Calculated properties

trigonal NbMoSi₂C₄ (P3m1, #156) (30% unlike-species pairs, P3m1 ordering) was studied in DFT (PBEsol), where its energy relative to the P3m1 ordering with 40% unlike pairs equals -56.99 meV/atom.